crystal  space group  method  unit cell volume (Z = 2) [Å³]
Fr₂NbSeI₅  I4mm  r2SCAN+D3(BJ)-ATM  764.7